Measured properties

formula	conventional cell volume (experimental) [Å³]
MoSi2 (β, CrSi2 type, P6222, 9 atoms per cell)	119.8
Rb2WCl6 (K2PtCl6 type, Fm-3m, 36 atoms per cell, X-ray powder diffraction)	1000